First-principles data

According to HSE06+SOC, tetragonal La2CaTe4 (No. 122) has an intrinsic Seebeck coefficient at 900 K with DOS scattering of -91 μV K⁻¹. At the HSE06+SOC level, InGaAlSb3 (Imm2) shows an intrinsic Seebeck coefficient at 600 K with DOS scattering of -602 μV K⁻¹ and an intrinsic Seebeck coefficient at 900 K with DOS scattering of -397 μV K⁻¹. At the HSE06+SOC level, HgP2 (Pna21) shows an intrinsic Seebeck coefficient at 900 K with DOS scattering of 48 μV K⁻¹. According to HSE06+SOC, MoSi2-type Al2Os has an intrinsic Seebeck coefficient at 600 K with DOS scattering of 818 μV K⁻¹ and an intrinsic Seebeck coefficient at 900 K with DOS scattering of 565 μV K⁻¹. At the HSE06+SOC level, orthorhombic silver thioarsenate (Ag3AsS4) (No. 31) shows an intrinsic Seebeck coefficient at 900 K with DOS scattering of -857 μV K⁻¹. At the r²SCAN+SOC level, monoclinic bismuth diselenide (BiSe2) (No. 12) (remark: The undoped crystal's own electrons and holes change the coefficient by 10 μV/K or more up to 10¹⁸ per cm³ at 600 K and up to 10¹⁹ at 900 K, and the second set's often at heavier doping and lower temperature too. Those values hang on the gap, and on giving electrons and holes the same relaxation time. r2SCAN usually makes a gap too narrow. HSE06 gives these bands a gap of 0.70 eV) shows an intrinsic Seebeck coefficient at 300 K with DOS scattering of -621 μV K⁻¹, an intrinsic Seebeck coefficient at 600 K with DOS scattering of -287 μV K⁻¹ and an intrinsic Seebeck coefficient at 900 K with DOS scattering of -157 μV K⁻¹. According to HSE06+SOC, monoclinic SnCdCu2Te3Se (No. 8) has an intrinsic Seebeck coefficient at 300 K with DOS scattering of -675 μV K⁻¹, an intrinsic Seebeck coefficient at 600 K with DOS scattering of -396 μV K⁻¹ and an intrinsic Seebeck coefficient at 900 K with DOS scattering of -282 μV K⁻¹. According to HSE06+SOC, rhombohedral NbNaN2 (No. 166) has an intrinsic Seebeck coefficient at 900 K with DOS scattering of 381 μV K⁻¹.